[r2SCAN meta-GGA] trigonal Zn₂YbAs₂ (P3̄m1): band centre from the Fermi level (filled shells, As 4s) = -12.08 eV, electrons per atom (filled shells, As 4p) = 4.4, band centre from the Fermi level (filled shells, As 4p) = -3.84 eV
[r2SCAN meta-GGA] scheelite-type LaAsO₄, at 600 K: lattice thermal conductivity = 3.3 W/(m K), isotopically pure lattice thermal conductivity = 3.3 W/(m K), lattice thermal conductivity in 100 nm grains = 2.7 W/(m K), lattice thermal diffusivity = 1.2 mm²/s, isochoric heat capacity = 2.84 MJ/(m³ K), heat capacity weighted anharmonic linewidth percent of frequency = 2.8
[Boltzmann equation in PBEsol] trigonal CrLaTeO₆ (P3̄1c), temperature: 300: mean width of the phonons, as a share of their frequency, at 300 K by the Boltzmann equation in PBEsol = 1.10 %, share of the lattice thermal conductivity that is tunnelling between modes at 300 K by the Boltzmann equation in PBEsol = 4.73 %
[HSE06 hybrid DFT] zircon-type ZrSiO₄, molybdenum hopping between interstitial positions, charge state +6: migration barrier (along [0 0 1]) = 1.40 eV
[r2SCAN meta-GGA] hexagonal In₃PtMg₃Ge₂ (P6̄2m): unscreened plasma energy of free electrons = 4.01 eV, least unscreened plasma energy over polarisations = 3.25 eV, lowest plasmon = 13.73 eV, sunlight absorbed by an opaque piece = 39 %, daylight through a 10 nm film = 13 %, width of hyperbolic range = 0.18 eV
[r2SCAN+rVV10] LaNi2Au3Sb4 (Cm): energy of formation = -0.4 eV/atom
[r2SCAN meta-GGA] amorphous Fe60Co20P20 (remark: a learned potential made the glass; some cells are partly ordered): density = 7.39 g/cm³
[r2SCAN meta-GGA] FeSi-type ZrSb: bulk modulus = 110 GPa
[r2SCAN meta-GGA] monoclinic CuHf₂Ge (P2₁/m), (010) slab, 5.6 Å film: mean distance to the nearest neighbour = 2.554 Å, distance between the film's outermost nuclei = 4.295 Å, shortest distance between two atoms = 2.481 Å
[r2SCAN meta-GGA] rhombohedral KBrO₃ (R3m): density = 3.28 g/cm³, energy above competing phases = 145 meV/atom, cohesive energy = 2.81 eV/atom; vs observed: density = 3.24 g/cm³
[r2SCAN meta-GGA] hexagonal PdScGe (P6̄m2): unscreened plasma energy of free electrons = 4.77 eV, least unscreened plasma energy over polarisations = 3.73 eV, lowest plasmon = 11.06 eV, sunlight absorbed by an opaque piece = 45 %, daylight through a 10 nm film = 28 %, width of hyperbolic range = 0.10 eV
[r2SCAN meta-GGA] NiPtGa (Pnma): quadrupole coupling size (Ga) = 17.8 MHz, highest NQR line (Ga) = 8.93 MHz